Within r2SCAN+rVV10, ordered Hf₀.₇₅Zr₀.₂₅Se₂ [R3̄m, #166] is found to have an electron mass (in the ab plane) of 0.40 m_e and an electron mass (along c) of 0.92 m_e. Within r2SCAN+rVV10, cesium hydrosulfide [I4/m, #87] is found to have an electron mass (in the ab plane) of 0.47 m_e and an electron mass (along c) of 1.6 m_e. LuMg2MnH8 [P-3m1] was studied in r2SCAN, where its electron mass (in the ab plane) equals 0.52 m_e and its electron mass (along c) equals 1.2 m_e. Within r2SCAN+U+rVV10, CoMnO4 [P2/m] is found to have an electron mass (at 2° from a) of 0.85 m_e, an electron mass (along b) of 1.0 m_e and an electron mass (at 2° from the normal to the ab plane) of 1.4 m_e. Within r2SCAN, Ba4CaZr5O15 [P4/mmm] is found to have an electron mass (in the ab plane) of 0.53 m_e and an electron mass (along c) of 0.74 m_e. C₁₄H₁₅BrN₂O₄ [P2₁, #4] was studied in r2SCAN+rVV10, where its electron mass (along b) equals 1.8 m_e and its electron mass (along a) equals 1.8 m_e. Within r2SCAN+rVV10, C13H15FN2O2 [C2/c] is found to have an electron mass (along c) of 1.8 m_e. Within r2SCAN+rVV10, ordered AuBr₀.₂₅Cl₀.₇₅ [Cmm2, #35] is found to have an electron mass (along b) of 0.90 m_e, an electron mass (along a) of 0.90 m_e and an electron mass (along c) of 1.6 m_e. Within r2SCAN+rVV10, SnBi₃Cs₃S₈ [R3̄m, #166] is found to have an electron mass (in the ab plane) of 0.47 m_e and an electron mass (along c) of 0.68 m_e. Mo₄Na₂O₁₃ [P1̄, #2] was studied in r2SCAN, where its electron mass (along a) equals 0.71 m_e and its electron mass (at 8° from b) equals 7.8 m_e. Within r2SCAN, Ti₃Pb₄TeO₁₃ [R3m, #160] is found to have an electron mass (in the ab plane) of 0.34 m_e and an electron mass (along c) of 0.40 m_e. PdFe₂TlBr₈ [Cm, #8] was studied in r2SCAN+U+rVV10, where its electron mass (along b) equals 0.83 m_e, its electron mass (at 4° from c) equals 3.8 m_e and its electron mass (at 4° from the normal to the bc plane) equals 31 m_e.